DFT results

compound & space group & method & result \\
\hline
Zn$_{5}$IrNi$_{6}$ & Immm & r²SCAN & mean net atomic charge of Ni from Bader analysis -0.12 e; mean net atomic charge of Ir from Bader analysis -0.70 e; mean net atomic charge of Zn from Bader analysis 0.28 e \\
Ni9Zn2Sb & P4/mmm & r²SCAN & mean net atomic charge of Ni from Bader analysis -0.11 e; mean net atomic charge of Zn from Bader analysis 0.32 e; mean net atomic charge of Sb from Bader analysis 0.36 e \\
CuCa$_{2}$TeO$_{6}$ & P2$_{1}$/c & r2SCAN+U & mean net atomic charge of Ca from Bader analysis 1.62 e; mean net atomic charge of Cu from Bader analysis 1.30 e; mean net atomic charge of Te from Bader analysis 3.39 e; mean net atomic charge of O from Bader analysis -1.32 e \\
TiVCAs & P-3m1 & r²SCAN & mean net atomic charge of Ti from Bader analysis 1.58 e; mean net atomic charge of V from Bader analysis 1.36 e; mean net atomic charge of C from Bader analysis -1.89 e; mean net atomic charge of As from Bader analysis -1.06 e \\
AlGaAu$_{2}$ & R3m & r²SCAN & mean net atomic charge of Au from Bader analysis -1.25 e; mean net atomic charge of Ga from Bader analysis 0.60 e; mean net atomic charge of Al from Bader analysis 1.90 e \\
Sr5MnS6 & C2/m & r2SCAN+rVV10 & mean net atomic charge of Sr from Bader analysis 1.51 e; mean net atomic charge of Mn from Bader analysis 1.30 e; mean net atomic charge of S from Bader analysis -1.48 e \\
BiTlSe$_{2}$ & R-3m & r2SCAN+rVV10 & mean net atomic charge of Tl from Bader analysis 0.55 e; mean net atomic charge of Bi from Bader analysis 1.14 e; mean net atomic charge of Se from Bader analysis -0.85 e \\
Mg4PdGa2 & Cmmm & r²SCAN & mean net atomic charge of Mg from Bader analysis 1.49 e; mean net atomic charge of Pd from Bader analysis -2.29 e; mean net atomic charge of Ga from Bader analysis -1.83 e \\